Calculations on tetragonal Mg4Co2TiO8 (space group I4/mmm) with DFT (r2SCAN) yield a total magnetic moment per formula unit of 0.00 μB.

Calculations on trigonal AuTaSe (space group P-3) with r2SCAN+rVV10 (remark: the magnetic order is undecided) yield a total magnetic moment per formula unit of 0.00 μB.

Calculations on trigonal Sr2SCl2 (space group P-3m1) with HSE06+D3 yield a total magnetic moment per formula unit of 0.00 μB.

Calculations on NaCl-type SnSe with vdW-DF-cx yield a total magnetic moment per formula unit of 0.00 μB.

With hybrid DFT (HSE06), we obtain for fergusonite YNbO4 (space group C2/c) a total magnetic moment per formula unit of 0.00 μB.

Calculations on orthorhombic Mn2Ni2SiGe (space group Pmc21) with DFT-PBE yield a total magnetic moment per formula unit of 5.79 μB.

With DFT (r2SCAN), we obtain for orthorhombic Ba2Rh3Ir2B4 (space group Fmmm) a total magnetic moment per formula unit of 0.00 μB.

Calculations on cubic Ra2LuSbO6 (space group Fm-3m) with hybrid DFT (HSE06) yield a total magnetic moment per formula unit of 0.00 μB.

Calculations on orthorhombic Nd2RhGe3 (space group Pmm2) with DFT (r2SCAN) (remark: 4f moments left out) yield a total magnetic moment per formula unit of 0.00 μB.

With r2SCAN+rVV10, we obtain for Sc3InSe4 (space group C2/m) a total magnetic moment per formula unit of 0.00 μB.

With DFT (r2SCAN), we obtain for cubic Co8Ni15B6 (space group Fm-3m) a total magnetic moment per formula unit of 16.44 μB.

Calculations on trigonal Ge2VBiS5 (space group P3m1) with DFT (LDA) (remark: another spin order may be lower) yield a total magnetic moment per formula unit of 2.00 μB.

Calculations on CuAlCl5 (space group C2/c) with r2SCAN+rVV10 yield a total magnetic moment per formula unit of 0.00 μB.

Calculations on AgCd2NbF6 (space group P-31m) with vdW-DF3-opt2 yield a total magnetic moment per formula unit of 0.00 μB.

With optB88-vdW, we obtain for layered LiVO2 (space group R-3m) (remark: in its own antiferromagnetic order) a total magnetic moment per formula unit of 0.00 μB.

Calculations on rhombohedral La2CdMoO6 (space group R-3) with DFT-PBE (remark: another spin order may be lower) yield a total magnetic moment per formula unit of 2.00 μB.

Calculations on tetragonal U2Pt2Sn (space group P42/mnm) with DFT (r2SCAN) (remark: the magnetic order is undecided) yield a total magnetic moment per formula unit of 0.09 μB.

With DFT (r2SCAN), we obtain for Ba5Fe2RuO10 (space group I4/mmm) (remark: another spin order may be lower) a total magnetic moment per formula unit of 2.23 μB.

With DFT (r2SCAN), we obtain for GdTa3O9 (space group P-1) a total magnetic moment per formula unit of 0.00 μB.

With DFT (LDA), we obtain for Fe6Sn2GeSi3 (space group P-6m2) (remark: another spin order may be lower) a total magnetic moment per formula unit of 6.30 μB.

Calculations on trigonal SrCr2F6 (space group P-31m) with r2SCAN+rVV10 (remark: another spin order may be lower) yield a total magnetic moment per formula unit of 8.00 μB.

With r2SCAN+rVV10, we obtain for monoclinic SrCrO4 (space group P21/m) a total magnetic moment per formula unit of 0.00 μB.

With DFT (r2SCAN), we obtain for tetragonal Al2Zr2S2F7 (space group I4/mmm) a total magnetic moment per formula unit of 0.00 μB.

With DFT-PBEsol, we obtain for Mn4CoGa (space group C2/m) (remark: doubtful; another spin order may be lower) a total magnetic moment per formula unit of 2.60 μB.